## glassy Al2O3-SiO2 (molar ratio 36.1:63.9)
r2SCAN+rVV10 results
remark: a learned potential made the glass
harmonic cV at 500 K: 0.993 J g⁻¹ K⁻¹
harmonic cV at 600 K: 1.05 J g⁻¹ K⁻¹

## glassy ZrO2-La2O3 (molar ratio 75:25)
r2SCAN+rVV10 results
remark: a learned potential made the glass
harmonic cV at 500 K: 0.459 J g⁻¹ K⁻¹
harmonic cV at 600 K: 0.471 J g⁻¹ K⁻¹

## amorphous Ta88Zr12 oxide
r2SCAN+rVV10 results
remark: a learned potential made the glass
harmonic cV at 100 K: 0.131 J g⁻¹ K⁻¹
harmonic cV at 150 K: 0.192 J g⁻¹ K⁻¹
harmonic cV at 200 K: 0.240 J g⁻¹ K⁻¹
harmonic cV at 250 K: 0.276 J g⁻¹ K⁻¹
harmonic cV at 300 K: 0.303 J g⁻¹ K⁻¹
harmonic cV at 400 K: 0.339 J g⁻¹ K⁻¹

## glassy SiO2-MgO-Al2O3 (molar ratio 66.3:30.1:3.6)
r2SCAN+rVV10 results
remark: a learned potential made the glass
harmonic cV at 500 K: 1.00 J g⁻¹ K⁻¹
harmonic cV at 600 K: 1.06 J g⁻¹ K⁻¹

## glassy Si0.94Mg0.06O0.38N1.04
r2SCAN+rVV10 results
remark: a learned potential made the glass
harmonic cV at 100 K: 0.182 J g⁻¹ K⁻¹
harmonic cV at 150 K: 0.335 J g⁻¹ K⁻¹
harmonic cV at 200 K: 0.476 J g⁻¹ K⁻¹
harmonic cV at 250 K: 0.599 J g⁻¹ K⁻¹
harmonic cV at 300 K: 0.703 J g⁻¹ K⁻¹
harmonic cV at 400 K: 0.860 J g⁻¹ K⁻¹

## glassy Te74Ge26
r2SCAN+rVV10 results
remark: a learned potential made the glass
harmonic cV at 100 K: 0.177 J g⁻¹ K⁻¹
harmonic cV at 150 K: 0.198 J g⁻¹ K⁻¹
harmonic cV at 200 K: 0.207 J g⁻¹ K⁻¹
harmonic cV at 250 K: 0.211 J g⁻¹ K⁻¹
harmonic cV at 300 K: 0.214 J g⁻¹ K⁻¹
harmonic cV at 400 K: 0.217 J g⁻¹ K⁻¹

## glassy Te40Ge38Sb22
r2SCAN+rVV10 results
remark: a learned potential made the glass
harmonic cV at 100 K: 0.184 J g⁻¹ K⁻¹
harmonic cV at 150 K: 0.209 J g⁻¹ K⁻¹
harmonic cV at 200 K: 0.220 J g⁻¹ K⁻¹
harmonic cV at 250 K: 0.226 J g⁻¹ K⁻¹
harmonic cV at 300 K: 0.229 J g⁻¹ K⁻¹
harmonic cV at 400 K: 0.232 J g⁻¹ K⁻¹

## glassy TiO2-Ta2O5-Bi2O3 (molar ratio 71.8:16:12.2)
r2SCAN+rVV10 results
remark: a learned potential made the glass
harmonic cV at 500 K: 0.465 J g⁻¹ K⁻¹
harmonic cV at 600 K: 0.482 J g⁻¹ K⁻¹

## melt-quenched amorphous Mo61Ti26Al13
r²SCAN results
remark: a learned potential made the glass; some cells are partly ordered
harmonic cV at 100 K: 0.192 J g⁻¹ K⁻¹
harmonic cV at 150 K: 0.252 J g⁻¹ K⁻¹
harmonic cV at 200 K: 0.283 J g⁻¹ K⁻¹
harmonic cV at 250 K: 0.300 J g⁻¹ K⁻¹
harmonic cV at 300 K: 0.310 J g⁻¹ K⁻¹
harmonic cV at 400 K: 0.320 J g⁻¹ K⁻¹

## amorphous La32Zr29Mg21Hf18 oxide
r2SCAN+rVV10 results
remark: a learned potential made the glass
harmonic cV at 500 K: 0.445 J g⁻¹ K⁻¹
harmonic cV at 600 K: 0.457 J g⁻¹ K⁻¹

## glassy Ta2O5-TiO2 (molar ratio 38.9:61.1)
r2SCAN+rVV10 results
remark: a learned potential made the glass
harmonic cV at 500 K: 0.453 J g⁻¹ K⁻¹
harmonic cV at 600 K: 0.470 J g⁻¹ K⁻¹

## glassy Si0.7Al0.3O0.46N0.93
r2SCAN+rVV10 results
remark: a learned potential made the glass
harmonic cV at 500 K: 0.971 J g⁻¹ K⁻¹
harmonic cV at 600 K: 1.04 J g⁻¹ K⁻¹

## glassy Si0.81Al0.12Y0.07O0.49N0.95
r2SCAN+rVV10 results
remark: a learned potential made the glass
harmonic cV at 100 K: 0.185 J g⁻¹ K⁻¹
harmonic cV at 150 K: 0.328 J g⁻¹ K⁻¹
harmonic cV at 200 K: 0.457 J g⁻¹ K⁻¹
harmonic cV at 250 K: 0.568 J g⁻¹ K⁻¹
harmonic cV at 300 K: 0.662 J g⁻¹ K⁻¹
harmonic cV at 400 K: 0.801 J g⁻¹ K⁻¹

## melt-quenched amorphous Mg56Cu23P21
r²SCAN results
remark: a learned potential made the glass; the alloy has partly unmixed
harmonic cV at 500 K: 0.695 J g⁻¹ K⁻¹
harmonic cV at 600 K: 0.702 J g⁻¹ K⁻¹

## amorphous As27Ge22Te51
r2SCAN+rVV10 results
remark: a learned potential made the glass
harmonic cV at 100 K: 0.187 J g⁻¹ K⁻¹
harmonic cV at 150 K: 0.215 J g⁻¹ K⁻¹
harmonic cV at 200 K: 0.227 J g⁻¹ K⁻¹
harmonic cV at 250 K: 0.234 J g⁻¹ K⁻¹
harmonic cV at 300 K: 0.237 J g⁻¹ K⁻¹
harmonic cV at 400 K: 0.241 J g⁻¹ K⁻¹

## glassy Si0.89H0.11 (mass density 2.263 g cm⁻³)
r2SCAN+rVV10 results
remark: a learned potential made the glass
harmonic cV at 100 K: 0.299 J g⁻¹ K⁻¹
harmonic cV at 150 K: 0.467 J g⁻¹ K⁻¹
harmonic cV at 200 K: 0.596 J g⁻¹ K⁻¹
harmonic cV at 250 K: 0.688 J g⁻¹ K⁻¹
harmonic cV at 300 K: 0.752 J g⁻¹ K⁻¹
harmonic cV at 400 K: 0.831 J g⁻¹ K⁻¹